DFT results

At the r2SCAN level, CaPbSiO5 (C2/c) shows an energy separation between the two highest valence bands of 0.14 eV.

At the r2SCAN level, Ag8Au4Bi (Pmm2) shows an average volume per atom of 19.1 Å3/atom.

At the r²SCAN+U+rVV10 level, Pb3TiO4 (Cm) shows a magnetization M of 0.00 μ_B/atom.

According to HSE06, K2AgBi (Cmcm) has a calculated bandgap energy of 1.37 eV.